Within DFT (LDA), H$_{2}$HgNCl (Pmma) (under uniaxial strain of +1% in the [010] direction) is found to have a lowest optical phonon frequency at Γ (imaginary shown as negative) of 46.21 cm-1. Within DFT-PBEsol, Sc2O2S (Immm) is found to have a static k value of 15.5. RaAc$_{2}$PtO$_{5}$ (P4/mbm) (at 300 kelvin) was studied in DFT-r2SCAN, where its lattice contribution to the thermal conductivity equals 2.6 W/m-K, its isotope-pure lattice thermal conductivity (LTC) equals 2.7 W/m-K, its polycrystalline lattice thermal conductivity (100 nm grain size) equals 2.1 W/m-K, its lattice thermal diffusivity α$_{L}$ equals 1.3 mm²/s, its C$_{V}$ per unit volume equals 2.09 MJ/(m³ K) and its anharmonic phonon linewidth as a percentage of phonon frequency (weighted by heat capacity) equals 2.6. SrYb$_{4}$Si$_{5}$O$_{17}$ (P2$_{1}$/m) was studied in DFT-r2SCAN, where its convex hull distance ΔE$_{hull}$ equals 1 meV/atom, its cohesion energy equals 6.31 eV per atom, its crystal density equals 5.70 g/cm3 and its DFT+SOC formation energy equals -3.308 eV per atom. Within r2SCAN+rVV10, SrSn$_{3}$Te$_{4}$ (P4/mmm) is found to have a centroid of the occupied Te 5p PDOS (E$_{VBM}$ = 0) of -2.76 eV. Within DFT-r2SCAN, CuAl2-type Ta2Ni (I4/mcm) is found to have a tantalum 5d density of states at the Fermi energy per eV per tantalum atom of 0.84 and a nickel 3d density of states at the Fermi energy per eV per nickel atom of 0.41. Within SevenNet-l3i5 (machine-learned potential), InGa$_{2}$As$_{2}$Sb (I$\bar{4}$m2) is found to have an elastic tensor component C$_{44}$ of 26.26 GPa, a ν$_{VRH}$ of 0.295, a H$_{V}$ (empirical estimate) of 3.329 GPa, a longitudinal sound speed in the polycrystalline material of 3.789 km/s, a transverse elastic wave velocity in the polycrystal of 2.044 km/s and a Debye temperature (elastic) of 224.8 K. Within r2SCAN+rVV10, KGd$_{2}$CuSe$_{4}$ (Cmcm) is found to have an average net Bader charge per K atom of 0.81 e, an average net Bader charge per Gd atom of 1.84 e, an average net Bader charge per Cu atom of 0.33 e and an average net Bader charge per Se atom of -1.21 e. amorphous Ta–Al–Y–O (22.1 at.% Ta, 5.3 at.% Al, 3.7 at.% Y and 68.8 at.% O) was studied in r2SCAN+rVV10 (remark: a learned potential made the glass; this method failed its lab check; its conductivities tend to be low), where its vibrational thermal conductivity at 600 K in the Allen–Feldman model equals 0.811 W/m-K. Within r2SCAN+rVV10, amorphous Si58N42 at 2.467 g/cm³ (remark: a learned potential made the glass) is found to have an electronic dielectric constant of 7.79 and an ε(0) of 11.5. Within DFT-r2SCAN, Sc$_{2}$RhIn$_{8}$ (P4/mmm) (remark: metallic, and in good metals electrons carry most of the heat) is found to have a bulk-to-shear modulus ratio of 2.40, a longitudinal sound velocity of 3.92 km/s, a S-wave velocity V$_{S}$ of 2.03 km/s, an average speed of sound of 2.27 km/s, a Debye temperature of 241 K and a minimum lattice thermal conductivity κ$_{min}$ of 0.56 W/m-K. zinc oxide (P3m1) was studied in r2SCAN+SOC (remark: The undoped crystal's own electrons and holes change the coefficient by 10 μV/K or more up to 10¹⁸ per cm³ at 900 K, and the second set's often at heavier doping and lower temperature too. Those values hang on the gap, and on giving electrons and holes the same relaxation time. r2SCAN usually makes a gap too narrow. HSE06 gives these bands a gap of 2.44 eV), where its intrinsic conductivity per unit relaxation time (σ/τ) at T = 900 K equals 0.0079 ×10¹⁸ per Ω m s. The point defect B$_{\mathrm{Si}}$ in MgAl$_{2}$SiN$_{4}$ (I$\bar{4}$2m) (in the growth environment that most promotes this defect) was studied in r2SCAN with HSE06 band edges (remark: further charges may be stable), where its midgap formation energy equals 2.48 eV. Rb$_{3}$Li$_{2}$VF$_{9}$ (C2/m) was studied in DFT-HSE06, where its computed smallest direct gap equals 3.35 eV. Zn2NF (I41/amd) was studied in M05, where its computed direct gap E$_{g}$,dir equals 2.827 eV. Within DFT-r2SCAN, Mn$_{2}$CrS$_{3}$ (C2/c) is found to have a crystal density of 4.27 g/cm3, a formation energy with respect to competing phases of 67 meV/atom and a cohesion energy of 4.12 eV per atom. Within DFT-r2SCAN, chalcopyrite GaAs$_{0.5}$P$_{0.5}$ is found to have a fixed-lattice el-ph contribution to dE_g/dT at 300 K of -0.30 meV/K, an electron-phonon zero-point renormalization of the band gap (fixed lattice) of -49 meV and a phonon-induced band gap shift at 300 K (fixed lattice, including zero-point motion) of -113 meV. Within r2SCAN+rVV10, orthorhombic Ca$_{3}$GeO(110) deposited on hexagonal WSe$_{2}$(0001) is found to have a work of interfacial separation of 0.56 J/m^2, a shortest nearest-neighbour distance across the interface of 3.07 Å and an interface dipole Δ of -1.18 eV. WPd6Zn (P4/mmm) was studied in DFT-r2SCAN, where its incompressibility equals 199 GPa. Zr4O5N2 (P1) was studied in DFT-r2SCAN, where its bulk-to-shear modulus ratio equals 1.97, its longitudinal sound velocity equals 7.93 km/s, its S-wave velocity V$_{S}$ equals 4.36 km/s, its average speed of sound equals 4.86 km/s, its Debye temperature equals 633 K and its minimum lattice thermal conductivity κ$_{min}$ equals 1.8 W/m-K. Within DFT-r2SCAN, In$_{5}$GaAs$_{2}$Sb$_{4}$ (Cm) (ε$_{biax}$ = -0.5% in the (010) plane) is found to have a maximum first-shell As–neighbour separation r$_{max}$ of 2.696 Å and a strain component in the direction normal to (010) of 0.396 %. bismuth disulfide (C2/m) was studied in HSE06+SOC, where its intrinsic conductivity per unit relaxation time (σ/τ) at T = 600 K equals 4.6e-05 ×10¹⁸ per Ω m s and its intrinsic conductivity per unit relaxation time (σ/τ) at T = 900 K equals 0.0050 ×10¹⁸ per Ω m s. A 2D form of nickel(II) telluride was studied in r2SCAN+D3(BJ), where its mean density of states in a window of roughly ±0.2 eV centred on E$_{F}$ equals 0.837 states/eV per atom. Within PET-OMat-S (machine-learned potential), SnGeSi4 (Imm2) (remark: without LO-TO splitting) is found to have a highest Γ-point phonon frequency of 451 cm-1. The point defect Sr$_{\mathrm{Ag}}$ in Ag$_{4}$HgGe$_{2}$S$_{7}$ (Cc) (Wyckoff position 4a at (0, 0.11, 0), chemical potentials most favourable to the defect) was studied in r2SCAN with HSE06 band edges, where its E$_{f}$(q = +1, E$_{F}$ = E$_{VBM}$) equals -0.19 eV, its E$_{f}$(q = 0, E$_{F}$ = E$_{VBM}$) equals 1.42 eV and its E$_{f}$(q = -1, E$_{F}$ = E$_{VBM}$) equals 3.22 eV. Ag$_{5}$Sn (R32) (in the Pd$_{5}$Sn lattice) was studied in DFT-PBEsol, where its mean density of states in a window of roughly ±0.2 eV centred on E$_{F}$ equals 0.235 states/eV per atom, its unscreened plasma energy averaged over polarisation directions equals 6.340 eV, its basal-plane Drude plasma energy ħω_p equals 6.438 eV, its Drude plasma energy ħω_p along the c axis equals 6.142 eV, its direction-averaged ρλ equals 12.87 10⁻¹⁶ Ω m² and its bulk resistivity × MFP, basal plane equals 11.94 10⁻¹⁶ Ω m². Within DFT-PBEsol, ordered Zr$_{0.75}$Ti$_{0.25}$O$_{2}$ (P$\bar{4}$3m) (ε$_{biax}$ = +0.8% in the (001) plane) is found to have a strain energy E$_{s}$ of 1.812 meV/atom and an average in-plane normal stress (+ tensile, − compressive) of 3.330 GPa. Within r2SCAN+rVV10, Sb2Te2Se (R3m) is found to have an E$_{form}$ of -0.16 eV per atom. Within r2SCAN+rVV10, NaLi$_{2}$AcBi$_{2}$ (P$\bar{3}$m1) is found to have a convex hull distance ΔE$_{hull}$ of 0.0 meV/atom, a cohesion energy of 3.08 eV per atom, a crystal density of 6.99 g/cm3 and a DFT+SOC formation energy of -0.846 eV per atom. Within rVV10, C$_{5}$P$_{4}$ (R3c) is found to have a lowest optical phonon frequency at Γ (imaginary shown as negative) of 33.78 cm-1. Within r2SCAN+rVV10, the (101) surface of Sr2PbO4 (Pbam) is found to have a surface formation energy of 1.01 J/m^2. Tl$_{3}$Mn$_{2}$SnF$_{9}$ (P$\bar{3}$m1) was studied in r2SCAN+U, where its maximum integrated spin magnetization within an atomic sphere equals 4.22 μB.